* monoclinic Y2Cd2(OH)6Cl3F [P2_1/m]: HSE06+D3 volume of the unit cell 500.8 Å³, number of formula units Z 2
* monoclinic ZnBr3 [C2]: PBEsol volume of the unit cell (16 atoms) 516.6 Å³